Computed values

formula & symmetry & method & result \\
\hline
BaMg$_2$Hf$_2$O$_7$ & I4/mmm & r2SCAN meta-GGA & rms atomic displacement of barium per Cartesian direction at 298 K 0.087 Å; rms atomic displacement of magnesium per Cartesian direction at 298 K 0.074 Å; rms atomic displacement of hafnium per Cartesian direction at 298 K 0.054 Å; rms atomic displacement of oxygen per Cartesian direction at 298 K 0.080 Å \\
Sr$_6$N$_2$Te$_3$ & I4/mmm & r²SCAN+rVV10 & rms atomic displacement of strontium per Cartesian direction at 298 K 0.111 Å; rms atomic displacement of nitrogen per Cartesian direction at 298 K 0.098 Å; rms atomic displacement of tellurium per Cartesian direction at 298 K 0.107 Å \\
A15 V$_3$Pt & - & r2SCAN meta-GGA & rms atomic displacement of vanadium per Cartesian direction at 298 K 0.064 Å; rms atomic displacement of platinum per Cartesian direction at 298 K 0.058 Å \\
Hf$_5$ZnSb$_3$ & P6$_3$/mcm & r2SCAN meta-GGA & rms atomic displacement of hafnium per Cartesian direction at 298 K 0.070 Å; rms atomic displacement of zinc per Cartesian direction at 298 K 0.076 Å; rms atomic displacement of antimony per Cartesian direction at 298 K 0.070 Å \\
In$_4$S$_3$ & Pnnm & r²SCAN+rVV10 & rms atomic displacement of indium per Cartesian direction at 298 K 0.142 Å; rms atomic displacement of sulfur per Cartesian direction at 298 K 0.121 Å \\
Ba$_3$CaSe$_4$ & Cmmm & r²SCAN+rVV10 & rms atomic displacement of barium per Cartesian direction at 298 K 0.100 Å; rms atomic displacement of calcium per Cartesian direction at 298 K 0.114 Å; rms atomic displacement of selenium per Cartesian direction at 298 K 0.106 Å \\
CaLaAlO$_4$ & I4mm & r2SCAN meta-GGA & rms atomic displacement of calcium per Cartesian direction at 298 K 0.082 Å; rms atomic displacement of lanthanum per Cartesian direction at 298 K 0.062 Å; rms atomic displacement of aluminum per Cartesian direction at 298 K 0.064 Å; rms atomic displacement of oxygen per Cartesian direction at 298 K 0.082 Å \\
Li$_2$CeN$_2$ & P-3m1 & r2SCAN meta-GGA & rms atomic displacement of lithium per Cartesian direction at 298 K 0.118 Å; rms atomic displacement of cerium per Cartesian direction at 298 K 0.065 Å; rms atomic displacement of nitrogen per Cartesian direction at 298 K 0.082 Å \\
CaGeF & R-3m & r2SCAN meta-GGA & rms atomic displacement of calcium per Cartesian direction at 298 K 0.096 Å; rms atomic displacement of germanium per Cartesian direction at 298 K 0.086 Å; rms atomic displacement of fluorine per Cartesian direction at 298 K 0.106 Å \\
SrMg$_3$(CO$_3$)$_4$ & R32 & r2SCAN meta-GGA & rms atomic displacement of strontium per Cartesian direction at 298 K 0.095 Å; rms atomic displacement of magnesium per Cartesian direction at 298 K 0.081 Å; rms atomic displacement of carbon per Cartesian direction at 298 K 0.078 Å; rms atomic displacement of oxygen per Cartesian direction at 298 K 0.100 Å \\
Ba$_5$Ti$_2$N$_6$ & P-1 & r2SCAN meta-GGA & rms atomic displacement of barium per Cartesian direction at 298 K 0.101 Å; rms atomic displacement of titanium per Cartesian direction at 298 K 0.076 Å; rms atomic displacement of nitrogen per Cartesian direction at 298 K 0.116 Å \\
Cu$_6$GeWS$_8$ & P6$_3$mc & r2SCAN meta-GGA & rms atomic displacement of copper per Cartesian direction at 298 K 0.115 Å; rms atomic displacement of germanium per Cartesian direction at 298 K 0.084 Å; rms atomic displacement of tungsten per Cartesian direction at 298 K 0.081 Å; rms atomic displacement of sulfur per Cartesian direction at 298 K 0.094 Å \\
Na2PdCl4 & P4/ncc & r2SCAN meta-GGA & rms atomic displacement of sodium per Cartesian direction at 298 K 0.175 Å; rms atomic displacement of palladium per Cartesian direction at 298 K 0.136 Å; rms atomic displacement of chlorine per Cartesian direction at 298 K 0.158 Å \\
Hf$_4$TiC$_5$ & I4/m & r2SCAN meta-GGA & rms atomic displacement of hafnium per Cartesian direction at 298 K 0.046 Å; rms atomic displacement of titanium per Cartesian direction at 298 K 0.057 Å; rms atomic displacement of carbon per Cartesian direction at 298 K 0.059 Å \\
CaCo2Si2 & I4/mmm & r2SCAN meta-GGA & rms atomic displacement of calcium per Cartesian direction at 298 K 0.075 Å; rms atomic displacement of cobalt per Cartesian direction at 298 K 0.063 Å; rms atomic displacement of silicon per Cartesian direction at 298 K 0.069 Å \\
InI & Cmcm & r²SCAN+rVV10 & rms atomic displacement of indium per Cartesian direction at 298 K 0.204 Å; rms atomic displacement of iodine per Cartesian direction at 298 K 0.155 Å \\
Ni$_7$PtSi$_8$ & P-1 & r2SCAN meta-GGA & rms atomic displacement of nickel per Cartesian direction at 298 K 0.068 Å; rms atomic displacement of platinum per Cartesian direction at 298 K 0.061 Å; rms atomic displacement of silicon per Cartesian direction at 298 K 0.070 Å \\
Y$_4$N$_2$SeS$_2$ & C2/m & r2SCAN meta-GGA & rms atomic displacement of yttrium per Cartesian direction at 298 K 0.074 Å; rms atomic displacement of nitrogen per Cartesian direction at 298 K 0.080 Å; rms atomic displacement of selenium per Cartesian direction at 298 K 0.076 Å; rms atomic displacement of sulfur per Cartesian direction at 298 K 0.097 Å \\
Cd4ZnTe5 & R3m & r²SCAN+rVV10 & rms atomic displacement of cadmium per Cartesian direction at 298 K 0.158 Å; rms atomic displacement of zinc per Cartesian direction at 298 K 0.141 Å; rms atomic displacement of tellurium per Cartesian direction at 298 K 0.133 Å \\
VNICl3 & P-1 & r²SCAN+U+rVV10 & rms atomic displacement of vanadium per Cartesian direction at 298 K 0.128 Å; rms atomic displacement of nitrogen per Cartesian direction at 298 K 0.146 Å; rms atomic displacement of iodine per Cartesian direction at 298 K 0.159 Å; rms atomic displacement of chlorine per Cartesian direction at 298 K 0.148 Å \\
Sr2ScAlO5 & Cmc21 & r2SCAN meta-GGA & rms atomic displacement of strontium per Cartesian direction at 298 K 0.082 Å; rms atomic displacement of scandium per Cartesian direction at 298 K 0.070 Å; rms atomic displacement of aluminum per Cartesian direction at 298 K 0.071 Å; rms atomic displacement of oxygen per Cartesian direction at 298 K 0.080 Å \\
KCa12Si4O18(SO4)2F & R-3m & r2SCAN meta-GGA & rms atomic displacement of potassium per Cartesian direction at 298 K 0.153 Å; rms atomic displacement of calcium per Cartesian direction at 298 K 0.081 Å; rms atomic displacement of silicon per Cartesian direction at 298 K 0.067 Å; rms atomic displacement of sulfur per Cartesian direction at 298 K 0.080 Å; rms atomic displacement of oxygen per Cartesian direction at 298 K 0.098 Å; rms atomic displacement of fluorine per Cartesian direction at 298 K 0.076 Å \\
BaTaF7 & Pa-3 & r2SCAN meta-GGA & rms atomic displacement of barium per Cartesian direction at 298 K 0.103 Å; rms atomic displacement of tantalum per Cartesian direction at 298 K 0.084 Å; rms atomic displacement of fluorine per Cartesian direction at 298 K 0.124 Å \\
Er$_2$(C$_2$O$_4$)(HPO$_3$)$_2$·4H$_2$O & P-1 & r2SCAN meta-GGA & rms atomic displacement of erbium per Cartesian direction at 298 K 0.079 Å; rms atomic displacement of hydrogen per Cartesian direction at 298 K 0.191 Å; rms atomic displacement of carbon per Cartesian direction at 298 K 0.102 Å; rms atomic displacement of phosphorus per Cartesian direction at 298 K 0.086 Å; rms atomic displacement of oxygen per Cartesian direction at 298 K 0.131 Å \\